CuCaP in P63/mmc, #194 | PET-OMat-S (machine-learned potential) | unit cell volume: 111.0 Å³ | number of formula units Z: 2
barium manganese arsenide (BaMn2As2) in P-3m1, #164 | DFT-r2SCAN | unit cell volume (5 atoms): 125.5 Å³ | volume per atom: 25.09 Å³
Rh3Cr in P-6m2, #187 | DFT-r2SCAN | unit cell volume (Z = 1): 52.65 Å³
Ni4WNb3Ge4 in Pm, #6 | SevenNet-0 (machine-learned potential) | unit cell volume (12 atoms): 172.1 Å³
MnCs2I6 in Fm-3m, #225 | r2SCAN+U | unit cell volume (Z = 4): 1531 Å³
CaAl2ZrO6 in P4/mmm | SCAN | unit cell volume (10 atoms): 96.79 Å³
C10H10F6IN2P in C2/m | r2SCAN+D4 | unit cell volume (Z = 2): 710.3 Å³ | volume per atom: 11.84 Å³
SiGe in P63mc, #186 | GFN1-xTB (tight binding) | unit cell volume: 185.2 Å³ | number of atoms in the cell: 8
Ga2NP in R3m, #160 | DFT-r2SCAN | unit cell volume (hexagonal axes, Z = 3): 187.5 Å³
Hf3PTe3 in I4132 | DFT-r2SCAN | unit cell volume: 1376 Å³ | number of formula units Z: 8
CdMgS2 in Cm, #8 | DFT-PBEsol | unit cell volume (8 atoms): 189.1 Å³ | volume per atom: 23.63 Å³
GaBeB3O7 in C2221, #20 | DFT-HSE06 | unit cell volume (48 atoms): 363.4 Å³
Th2SbP in R-3m, #166 | DFT-r2SCAN | unit cell volume (hexagonal axes, 12 atoms): 343.9 Å³
Al2BeGeN4 in Pc, #7 | DFT-r2SCAN | unit cell volume (Z = 2): 157.6 Å³
2H-silver | DFT-PBE | unit cell volume: 35.71 Å³ | number of atoms in the cell: 2
MgLiKSe2 in I-4m2, #119 | DFT-r2SCAN | unit cell volume (Z = 2): 250.5 Å³ | volume per atom: 25.05 Å³
Sn2Ni3 in Pnma, #62 | DFT-PBE | unit cell volume: 307.4 Å³ | number of formula units Z: 4 | volume per atom: 15.37 Å³
Au3Mg6Ba2 in P-62m, #189 | DFT-r2SCAN | unit cell volume: 293.0 Å³ | number of formula units Z: 1
MoSnSe4 in Cm, #8 | DFT (LDA) | unit cell volume (12 atoms): 259.6 Å³
In3BSb4 in Pm | DFT-PBE | unit cell volume (8 atoms): 249.8 Å³ | volume per atom: 31.22 Å³
Pd2VTaSi4 in P4/mmm, #123 | DFT-PBEsol | unit cell volume (8 atoms): 109.3 Å³
V3Mn2O8 in C2/m, #12 | r2SCAN+U+rVV10 | unit cell volume: 282.6 Å³ | number of formula units Z: 2
SbAsSSe2 in Cm, #8 | r2SCAN+D3(BJ) | unit cell volume: 741.0 Å³ | number of formula units Z: 6
ZnPt14Nb in P4/mmm, #123 | DFT-r2SCAN | unit cell volume: 244.2 Å³ | number of formula units Z: 1